First-principles data

Boltzmann equation in r²SCAN predicts that TlPb6BiNiSi6O21 (R3c) (temperature: 200) has a ⟨Γ/ω⟩ (phonon BTE, r2SCAN, 200 K) of 3.74 % and a fraction of the phonon thermal conductivity carried by interband tunneling at 200 K (r2SCAN BTE) of 42.53 %.